orthorhombic RuW7S16 in Amm2, No. 38 was studied in r2SCAN+rVV10, harmonic, where its r2SCAN first phonon gap ω_top/ω_bottom (no gap = 1) equals 1.18, its E_ZPE (r2SCAN) equals 51.7 meV per atom and its harmonic vibrational entropy at 298 K from r2SCAN equals 547 J/(mol K).
RbAgPS3 in C2/m was studied in r2SCAN, harmonic, where its r2SCAN first phonon gap ω_top/ω_bottom (no gap = 1) equals 1.14, its E_ZPE (r2SCAN) equals 39.2 meV per atom and its harmonic vibrational entropy at 298 K from r2SCAN equals 215.4 J/(mol K).
Within r2SCAN, harmonic, CsCl-type RhZn is found to have a r2SCAN first phonon gap ω_top/ω_bottom (no gap = 1) of 1, an E_ZPE (r2SCAN) of 31.3 meV per atom and a harmonic vibrational entropy at 298 K from r2SCAN of 65.2 J/(mol K).
Within r2SCAN, harmonic, ThTc2Si2 in I4/mmm is found to have a r2SCAN first phonon gap ω_top/ω_bottom (no gap = 1) of 1.39, an E_ZPE (r2SCAN) of 40.1 meV per atom and a harmonic vibrational entropy at 298 K from r2SCAN of 153.0 J/(mol K).
Within r2SCAN+rVV10, harmonic, trigonal ZnGa3Ge2As3Te in P-3m1, No. 164 is found to have a r2SCAN first phonon gap ω_top/ω_bottom (no gap = 1) of 1, an E_ZPE (r2SCAN) of 31.0 meV per atom and a harmonic vibrational entropy at 298 K from r2SCAN of 351 J/(mol K).
Within r2SCAN+rVV10, harmonic, Gd2CoIrB4 in P21/m is found to have a r2SCAN first phonon gap ω_top/ω_bottom (no gap = 1) of 1.05, an E_ZPE (r2SCAN) of 67.6 meV per atom and a harmonic vibrational entropy at 298 K from r2SCAN of 169.6 J/(mol K).
Cr3Si-type Nb3Si was studied in r2SCAN, harmonic, where its r2SCAN first phonon gap ω_top/ω_bottom (no gap = 1) equals 1.17, its E_ZPE (r2SCAN) equals 32.2 meV per atom and its harmonic vibrational entropy at 298 K from r2SCAN equals 128.8 J/(mol K).
cubic Hf4BN3 in Pm-3m, No. 221 was studied in r2SCAN, harmonic, where its r2SCAN first phonon gap ω_top/ω_bottom (no gap = 1) equals 1.96, its E_ZPE (r2SCAN) equals 62.1 meV per atom and its harmonic vibrational entropy at 298 K from r2SCAN equals 173.6 J/(mol K).
Within r2SCAN, harmonic, NiRu3Al4 in Im-3m is found to have a r2SCAN first phonon gap ω_top/ω_bottom (no gap = 1) of 1, an E_ZPE (r2SCAN) of 46.1 meV per atom and a harmonic vibrational entropy at 298 K from r2SCAN of 191.2 J/(mol K).
Within r2SCAN, harmonic, trigonal CaMg2H6 in P-31m, No. 162 is found to have a r2SCAN first phonon gap ω_top/ω_bottom (no gap = 1) of 1.21, an E_ZPE (r2SCAN) of 132.7 meV per atom and a harmonic vibrational entropy at 298 K from r2SCAN of 105.3 J/(mol K).
Within r2SCAN+rVV10, harmonic, rhombohedral K2Ba5F12 in R-3m, No. 166 is found to have a r2SCAN first phonon gap ω_top/ω_bottom (no gap = 1) of 1, an E_ZPE (r2SCAN) of 34.1 meV per atom and a harmonic vibrational entropy at 298 K from r2SCAN of 600 J/(mol K).
orthorhombic NbTe3 in Cmcm, No. 63 was studied in r2SCAN+D4, harmonic, where its r2SCAN first phonon gap ω_top/ω_bottom (no gap = 1) equals 1.17, its E_ZPE (r2SCAN) equals 23.4 meV per atom and its harmonic vibrational entropy at 298 K from r2SCAN equals 161.2 J/(mol K).
monoclinic Ca8Mg8(NO4)(AsO4)7F8 in C2, No. 5 was studied in r2SCAN, harmonic, where its r2SCAN first phonon gap ω_top/ω_bottom (no gap = 1) equals 1.01, its E_ZPE (r2SCAN) equals 72.4 meV per atom and its harmonic vibrational entropy at 298 K from r2SCAN equals 1190 J/(mol K).
Within harmonic phonons (r2SCAN, with PBEsol+U's Born charges), cubic LiTl2CrF6 in Fm-3m, No. 225 (element: Li) is found to have a r2SCAN first phonon gap ω_top/ω_bottom (no gap = 1) of 1.09, an E_ZPE (r2SCAN) of 40.8 meV per atom, a harmonic vibrational entropy at 298 K from r2SCAN of 318 J/(mol K), a harmonic heat capacity CV at 298 K (r2SCAN) of 221 J/(mol K), an average vibrational frequency of Li (r2SCAN) of 196 cm⁻¹ and an average force constant of the Li atoms from the r2SCAN meta-GGA of 18 N/m.
monoclinic Sc2TiN3 in C2/m, No. 12 (element: Ti) was studied in r2SCAN, harmonic, where its r2SCAN first phonon gap ω_top/ω_bottom (no gap = 1) equals 1, its E_ZPE (r2SCAN) equals 73.0 meV per atom, its harmonic vibrational entropy at 298 K from r2SCAN equals 87.0 J/(mol K), its average vibrational frequency of Ti (r2SCAN) equals 253 cm⁻¹, its average force constant of the Ti atoms from the r2SCAN meta-GGA equals 199 N/m and its 1D u_rms(Ti) at 0 K (r2SCAN) equals 0.0393 angstrom.
cubic RaTcO3 in Pm-3m, No. 221 was studied in harmonic phonons (r2SCAN, with PBEsol+U's Born charges), where its r2SCAN first phonon gap ω_top/ω_bottom (no gap = 1) equals 1.14, its E_ZPE (r2SCAN) equals 56.1 meV per atom, its harmonic vibrational entropy at 298 K from r2SCAN equals 112.5 J/(mol K), its harmonic heat capacity CV at 298 K (r2SCAN) equals 102.0 J/(mol K) and its r2SCAN ω_tilt of the octahedra (imaginary shown as negative) equals 208 cm⁻¹.
AlAsO3 in R-3 was studied in r2SCAN+rVV10, harmonic, where its r2SCAN first phonon gap ω_top/ω_bottom (no gap = 1) equals 1.05, its E_ZPE (r2SCAN) equals 81.5 meV per atom and its harmonic vibrational entropy at 298 K from r2SCAN equals 72.5 J/(mol K).
Within r2SCAN+rVV10, harmonic, orthorhombic Cd2ZnTe2Se in Cmc2_1, No. 36 is found to have a r2SCAN first phonon gap ω_top/ω_bottom (no gap = 1) of 1, an E_ZPE (r2SCAN) of 21.8 meV per atom and a harmonic vibrational entropy at 298 K from r2SCAN of 263.4 J/(mol K).
Within r2SCAN, harmonic, orthorhombic CdIn2GeN4 in Pmn2_1, No. 31 is found to have a r2SCAN first phonon gap ω_top/ω_bottom (no gap = 1) of 1.11, an E_ZPE (r2SCAN) of 66.4 meV per atom and a harmonic vibrational entropy at 298 K from r2SCAN of 170.4 J/(mol K).
Within r2SCAN, harmonic, cubic La3SbI3 in I4_132, No. 214 is found to have a r2SCAN first phonon gap ω_top/ω_bottom (no gap = 1) of 1.29, an E_ZPE (r2SCAN) of 16.7 meV per atom and a harmonic vibrational entropy at 298 K from r2SCAN of 343.0 J/(mol K).
monoclinic Rb2UWSb2O12 in C2/m, No. 12 (element: Rb) was studied in r2SCAN, harmonic, where its r2SCAN first phonon gap ω_top/ω_bottom (no gap = 1) equals 1.02, its E_ZPE (r2SCAN) equals 62.3 meV per atom, its harmonic vibrational entropy at 298 K from r2SCAN equals 446 J/(mol K), its average vibrational frequency of Rb (r2SCAN) equals 40 cm⁻¹, its average force constant of the Rb atoms from the r2SCAN meta-GGA equals 11 N/m and its 1D u_rms(Rb) at 0 K (r2SCAN) equals 0.0753 angstrom.
cubic Sc3HfN4 in Pm-3m, No. 221 was studied in r2SCAN, harmonic, where its r2SCAN first phonon gap ω_top/ω_bottom (no gap = 1) equals 1.26, its E_ZPE (r2SCAN) equals 70.0 meV per atom and its harmonic vibrational entropy at 298 K from r2SCAN equals 128.0 J/(mol K).
Within r2SCAN, harmonic, α-ThSi2-type LaSi2 is found to have a r2SCAN first phonon gap ω_top/ω_bottom (no gap = 1) of 1.08, an E_ZPE (r2SCAN) of 37.7 meV per atom and a harmonic vibrational entropy at 298 K from r2SCAN of 90.3 J/(mol K).
tetragonal TaNbO4 in I4_1, No. 80 was studied in r2SCAN, harmonic, where its r2SCAN first phonon gap ω_top/ω_bottom (no gap = 1) equals 1.15, its E_ZPE (r2SCAN) equals 67.4 meV per atom and its harmonic vibrational entropy at 298 K from r2SCAN equals 112.2 J/(mol K).
tetragonal TiSnO4 in P-42_1m, No. 113 was studied in r2SCAN, harmonic, where its r2SCAN first phonon gap ω_top/ω_bottom (no gap = 1) equals 1, its E_ZPE (r2SCAN) equals 70.7 meV per atom, its harmonic vibrational entropy at 298 K from r2SCAN equals 104.4 J/(mol K) and its CV per unit volume at 298 K (r²SCAN, harmonic) equals 2.741 MJ/(m³·K).
tetragonal CdTh5Se4 in I4/m, No. 87 was studied in r2SCAN+rVV10, harmonic, where its r2SCAN first phonon gap ω_top/ω_bottom (no gap = 1) equals 1.18, its E_ZPE (r2SCAN) equals 21.8 meV per atom and its harmonic vibrational entropy at 298 K from r2SCAN equals 429 J/(mol K).
Within r2SCAN, harmonic, PdIn in Pm-3m is found to have a r2SCAN first phonon gap ω_top/ω_bottom (no gap = 1) of 1, an E_ZPE (r2SCAN) of 19.2 meV per atom and a harmonic vibrational entropy at 298 K from r2SCAN of 89.8 J/(mol K).
tetragonal Gd2BiO2 in I4/mmm, No. 139 was studied in r2SCAN, harmonic, where its r2SCAN first phonon gap ω_top/ω_bottom (no gap = 1) equals 1.57, its E_ZPE (r2SCAN) equals 43.2 meV per atom and its harmonic vibrational entropy at 298 K from r2SCAN equals 161.0 J/(mol K).
triclinic Cr2SiO5 in P-1, No. 2 was studied in harmonic phonons (r2SCAN, with PBEsol+U's Born charges), where its r2SCAN first phonon gap ω_top/ω_bottom (no gap = 1) equals 1.28, its E_ZPE (r2SCAN) equals 89.3 meV per atom, its harmonic vibrational entropy at 298 K from r2SCAN equals 100.8 J/(mol K) and its harmonic heat capacity CV at 298 K (r2SCAN) equals 130.4 J/(mol K).
cubic Nb3Al2C in P4_132, No. 213 was studied in r2SCAN, harmonic, where its r2SCAN first phonon gap ω_top/ω_bottom (no gap = 1) equals 1.03, its E_ZPE (r2SCAN) equals 53.8 meV per atom and its harmonic vibrational entropy at 298 K from r2SCAN equals 132.0 J/(mol K).
CaPd4Al in P4/mmm was studied in r2SCAN, harmonic, where its r2SCAN first phonon gap ω_top/ω_bottom (no gap = 1) equals 1.14, its E_ZPE (r2SCAN) equals 29.7 meV per atom and its harmonic vibrational entropy at 298 K from r2SCAN equals 210.0 J/(mol K).
LuHfN2 in R-3m was studied in r2SCAN, harmonic, where its r2SCAN first phonon gap ω_top/ω_bottom (no gap = 1) equals 2.14, its E_ZPE (r2SCAN) equals 59.4 meV per atom and its harmonic vibrational entropy at 298 K from r2SCAN equals 87.6 J/(mol K).